Calculated properties

DFT (r2SCAN) predicts that Hf<sub>2</sub>NiGeSi in #12 has a unit cell volume (Z = 4) of 317.3 Å³ and a volume per atom of 15.87 Å³.
HSEsol predicts that Co2GaGe2 in P-3m1 has a unit cell volume of 64.50 Å³ and a number of atoms in the cell of 5.
MACE-MPA-0 (machine-learned potential) gives InGa<sub>5</sub>NPBi<sub>4</sub> in #25 a unit cell volume (12 atoms) of 320.9 Å³.
DFT (r2SCAN) predicts that LuCuMo<sub>2</sub>O<sub>8</sub> in #2 has a unit cell volume (Z = 1) of 148.9 Å³.